First-principles data

Q: What does r²SCAN+rVV10 shifted to the HSE06 gap give for Tl2RbGeS3 in C2/m, #12?
A: The long-wavelength refractive index is 2.46, the electronic contribution to the dielectric constant is 6.04, the RI at 589 nm is 2.68, the long-wavelength refractive-index anisotropy is 0.052, the birefringence Δn at 589 nm is 0.093 and the photon energy hν at the 1 per micron onset of direct absorption is 2.52 eV.

Q: What does r²SCAN shifted to the HSE06 gap with spin–orbit coupling give for BiTlBr4 in C2/c, #15?
A: The long-wavelength refractive index is 2.26, the electronic contribution to the dielectric constant is 5.10, the RI at 589 nm is 2.47, the long-wavelength refractive-index anisotropy is 0.107, the birefringence Δn at 589 nm is 0.149 and the photon energy hν at the 1 per micron onset of direct absorption is 2.72 eV.